Calculated properties

## SrZn2O3 in Immm, mobile holes (h⁺)
r2SCAN+SOC results
maximum S²σ/τ at 300 K: 21 ×10¹⁰ W/(m K² s)
maximum S²σ/τ at 600 K: 42 ×10¹⁰ W/(m K² s)
maximum S²σ/τ at 900 K: 62 ×10¹⁰ W/(m K² s)

## BiAlO3 in R3m, electrons
HSE06+SOC results
maximum S²σ/τ at 300 K: 7.5 ×10¹⁰ W/(m K² s)
maximum S²σ/τ at 600 K: 20 ×10¹⁰ W/(m K² s)
maximum S²σ/τ at 900 K: 36 ×10¹⁰ W/(m K² s)

## PbFCl-type PrOCl in P4/nmm, mobile holes (h⁺)
r2SCAN+SOC results
maximum S²σ/τ at 300 K: 36 ×10¹⁰ W/(m K² s)
maximum S²σ/τ at 600 K: 49 ×10¹⁰ W/(m K² s)
maximum S²σ/τ at 900 K: 54 ×10¹⁰ W/(m K² s)

## SrB2S4 in R-3, n-type carriers
r2SCAN+SOC results
maximum S²σ/τ at 300 K: 17 ×10¹⁰ W/(m K² s)
maximum S²σ/τ at 600 K: 25 ×10¹⁰ W/(m K² s)
maximum S²σ/τ at 900 K: 26 ×10¹⁰ W/(m K² s)

## Cu3AsO4 in P-43m, n-type carriers
HSE06+SOC results
maximum S²σ/τ at 300 K: 2.4 ×10¹⁰ W/(m K² s)
maximum S²σ/τ at 600 K: 6.7 ×10¹⁰ W/(m K² s)
maximum S²σ/τ at 900 K: 12 ×10¹⁰ W/(m K² s)

## Hg(OH)F in P212121, holes
r2SCAN+SOC results
maximum S²σ/τ at 300 K: 13 ×10¹⁰ W/(m K² s)
maximum S²σ/τ at 600 K: 29 ×10¹⁰ W/(m K² s)
maximum S²σ/τ at 900 K: 35 ×10¹⁰ W/(m K² s)

## KZn4Sb3O12 in R3, n-type carriers
r2SCAN+SOC results
maximum S²σ/τ at 300 K: 2.2 ×10¹⁰ W/(m K² s)
maximum S²σ/τ at 600 K: 6.1 ×10¹⁰ W/(m K² s)
maximum S²σ/τ at 900 K: 11 ×10¹⁰ W/(m K² s)

## LaAl3(BO3)4 in R32, mobile holes (h⁺)
HSE06+SOC results
maximum S²σ/τ at 300 K: 4.6 ×10¹⁰ W/(m K² s)
maximum S²σ/τ at 600 K: 7.5 ×10¹⁰ W/(m K² s)
maximum S²σ/τ at 900 K: 8.7 ×10¹⁰ W/(m K² s)

## HgTeO3 in P-1, mobile holes (h⁺)
r2SCAN+SOC results
maximum S²σ/τ at 300 K: 7.9 ×10¹⁰ W/(m K² s)
maximum S²σ/τ at 600 K: 15 ×10¹⁰ W/(m K² s)
maximum S²σ/τ at 900 K: 20 ×10¹⁰ W/(m K² s)

## In2SiTe in I-42d, n-type carriers
HSE06+SOC results
maximum S²σ/τ at 300 K: 12 ×10¹⁰ W/(m K² s)
maximum S²σ/τ at 600 K: 40 ×10¹⁰ W/(m K² s)
maximum S²σ/τ at 900 K: 77 ×10¹⁰ W/(m K² s)

## B-Ta2O5 in C2/c, n-type carriers
HSE06+SOC results
maximum S²σ/τ at 300 K: 19 ×10¹⁰ W/(m K² s)
maximum S²σ/τ at 600 K: 31 ×10¹⁰ W/(m K² s)
maximum S²σ/τ at 900 K: 37 ×10¹⁰ W/(m K² s)

## cinnabar (HgS) in P3221, mobile holes (h⁺)
HSE06+SOC results
maximum S²σ/τ at 300 K: 13 ×10¹⁰ W/(m K² s)
maximum S²σ/τ at 600 K: 29 ×10¹⁰ W/(m K² s)
maximum S²σ/τ at 900 K: 42 ×10¹⁰ W/(m K² s)